Bi3 Cs1 Se5 (No. 62)
functional: PBE0
cell volume: 1203 Å³
number of formula units Z: 4

Eu1 In1 Zn1 (No. 44)
functional: HSE06
cell volume (12 atoms): 317.2 Å³

YBiV2O8 (I-4m2)
functional: PBEsol
unit cell volume: 328.5 Å³
number of formula units Z: 2

B5 C1 Li1 (No. 19)
functional: r2SCAN+rVV10
volume of the conventional unit cell (Z = 4): 262.9 Å³

O1 Zn1 (No. 216)
functional: revTPSS
cell volume V (Z = 4): 95.57 Å³

Hg1 Pb2 S1 Te2 (No. 156)
functional: PBE
unit-cell volume (6 atoms): 243.3 Å³

B1 N1 (No. 187)
functional: r2SCAN+rVV10
cell volume: 34.96 Å³
number of formula units Z: 2
volume per atom: 8.740 Å³

D022 VPt3 (No. 139)
functional: MACE-MPA-0 (machine-learned potential)
cell volume (Z = 2): 119.7 Å³

F1 H1 V2 (No. 115)
functional: MACE-MPA-0 (machine-learned potential)
remark: doubtful: it relaxed to a cell whose proportions differ from the given one's by over 8%
unit cell volume: 54.35 Å³
number of atoms in the cell: 4

Ba3 Bi1 Na3 Sb2 (No. 189)
functional: r²SCAN
unit cell volume: 324.1 Å³
number of atoms in the cell: 9
volume per atom: 36.02 Å³

Hf6 N15 Sc8 Zn1 (No. 12)
functional: r²SCAN
conventional cell volume (60 atoms): 683.4 Å³

Nb4 Ti1 (No. 12)
functional: PBEsol
volume of the conventional unit cell: 172.9 Å³
number of atoms in the cell: 10

ScAuS2 (R-3m)
functional: PBEsol
unit cell volume (hexagonal axes): 220.9 Å³
number of formula units Z: 3

In4AsP3 (P-43m)
functional: LDA
unit cell volume: 202.1 Å³
number of formula units Z: 1

YTi2Al4 (I4/mmm)
functional: TPSS
volume of the unit cell: 254.2 Å³
number of formula units Z: 2

CuAu-ordered CuAlSe2 (P-4m2)
functional: r2SCAN+D3(BJ)
conventional cell volume: 84.35 Å³
number of formula units Z: 1

B2 RuTi (No. 221)
functional: PBEsol
unit cell volume: 28.24 Å³
number of atoms in the cell: 2
volume per atom: 14.12 Å³

F1 O7 Sb3 (No. 65)
functional: r²SCAN
unit cell volume (Z = 2): 261.8 Å³

As1 C1 Hf2 (No. 194)
functional: HISS
unit cell volume: 125.7 Å³
number of formula units Z: 2

TiSiO4 (I41/a)
functional: MACE-MPA-0 (machine-learned potential)
cell volume V: 218.6 Å³
number of formula units Z: 4

Al1 B4 V1 (No. 191)
functional: r²SCAN
conventional cell volume: 48.96 Å³
number of atoms in the cell: 6

delta1-MoN
functional: r²SCAN
unit cell volume (Z = 1): 20.23 Å³

Cr2 O10 Sb1 Sr5 (No. 139)
functional: PBE+U
cell volume V: 519.5 Å³
number of formula units Z: 2

BaCaBi2O4I2 (Amm2)
functional: HSE06
cell volume: 473.5 Å³
number of formula units Z: 2

O9 P3 Rb1 Zn1 (No. 146)
functional: r²SCAN
volume of the conventional unit cell (hexagonal axes): 650.6 Å³
number of formula units Z: 3

Cd1 S5 Zn4 (No. 82)
functional: r2SCAN+rVV10
unit cell volume: 407.0 Å³
number of formula units Z: 2

P5 Ta3 (No. 63)
functional: HSE06
unit-cell volume: 556.8 Å³
number of formula units Z: 4
volume per atom: 17.40 Å³

HgGaTeI (P3m1)
functional: rVV10
unit-cell volume (4 atoms): 137.6 Å³

Mn1 O6 Pb2 Te1 (No. 225)
functional: PBEsol+U
remark: not the ground state
unit-cell volume: 523.2 Å³
number of formula units Z: 4

Ca2MgSO6 (Fm-3m)
functional: SevenNet-0 (machine-learned potential)
conventional cell volume (40 atoms): 416.7 Å³

B3 N4 Sc1 (No. 12)
functional: rev-vdW-DF2
unit cell volume: 320.3 Å³
number of atoms in the cell: 32
volume per atom: 10.01 Å³

inverse perovskite La3InO
functional: r²SCAN
cell volume: 131.5 Å³
number of atoms in the cell: 5